DFT results

[a calculation of effective masses (r²SCAN on HSE06+D3's structure, without spin-orbit coupling)] LuTeI (space group Pmmn): effective hole mass m_h* along the direction of smallest mass = 0.23 m0, splitting between the top two valence bands at the VBM = 0.27 eV, smallest splitting between the lowest and next conduction bands near the conduction band minimum = 0.00 eV, minimum VB1–VB2 splitting over states near the VBM = 0.18 eV
[a calculation of effective masses (r²SCAN on HSE06's structure, without spin-orbit coupling)] InAl2N3 (space group Cmc2_1): effective hole mass m_h* along the direction of smallest mass = 0.84 m0, highest hole effective mass in any crystal direction = 2.92 m0, splitting between the top two valence bands at the VBM = 0.07 eV, minimum same-k energy spacing from the lowest conduction band to the next near the conduction band minimum in r²SCAN = 2.33 eV, minimum VB1–VB2 splitting over states near the VBM = 0.00 eV
[a calculation of effective masses (r²SCAN on HSE06+D3's structure, without spin-orbit coupling)] AuAlS3 (space group Pmma): effective hole mass m_h* along the direction of smallest mass = 0.48 m0, highest hole effective mass in any crystal direction = 5.95 m0, splitting between the top two valence bands at the VBM = 0.44 eV, smallest splitting between the lowest and next conduction bands near the conduction band minimum = 0.74 eV, minimum VB1–VB2 splitting over states near the VBM = 0.39 eV, energy separation between the CBM and the opposite-spin conduction band edge = 0.00 eV
[a calculation of effective masses (r²SCAN on HSE06's structure, without spin-orbit coupling)] thortveitite-type In2Si2O7: effective hole mass m_h* along the direction of smallest mass = 2.42 m0, highest hole effective mass in any crystal direction = 23.43 m0, splitting between the top two valence bands at the VBM = 0.40 eV, smallest splitting between the lowest and next conduction bands near the conduction band minimum = 3.43 eV, minimum VB1–VB2 splitting over states near the VBM = 0.00 eV